Computed values

Task: estimate the SevenNet-l3i5 (machine-learned potential) result for LiCoAs [P4/nmm].
Answer: volume of the unit cell (Z = 2) 86.39 Å³

Task: estimate the DFT-HSE06 result for tetragonal ScKTe2 [P-42_1m, tetragonal].
Answer: unit cell volume 278.1 Å³ and number of formula units Z 2

Task: estimate the DFT-PBEsol result for PdCd2Au [Fmmm].
Answer: unit cell volume (Z = 4) 276.4 Å³

Task: estimate the DFT-PBEsol result for monoclinic Ag2Co2TeO6 [C2/m, monoclinic].
Answer: unit cell volume 296.2 Å³ and number of formula units Z 2